VMoF₆ (space group Fm3̄m, No. 225) by r²SCAN+U -> band gap pressure coefficient -14.0 meV/GPa, calculated band-gap deformation potential dE_g/d ln V 1.51 eV, calculated direct-gap volume deformation potential aV 0.73 eV, slope of ln(magnetic moment) vs. ln(volume) 0.15, bulk modulus of elasticity 108 GPa
Ca₂AgRuO₆ (space group R3, No. 146) by r2SCAN meta-GGA -> band gap pressure coefficient 25.1 meV/GPa, calculated band-gap deformation potential dE_g/d ln V -2.35 eV, calculated direct-gap volume deformation potential aV -2.58 eV, slope of ln(magnetic moment) vs. ln(volume) -0.48, bulk modulus of elasticity 93.6 GPa
Au3P11 (space group Cm) by r2SCAN meta-GGA -> band gap pressure coefficient -48.9 meV/GPa, calculated band-gap deformation potential dE_g/d ln V 3.27 eV, calculated direct-gap volume deformation potential aV 2.14 eV, bulk modulus of elasticity 66.8 GPa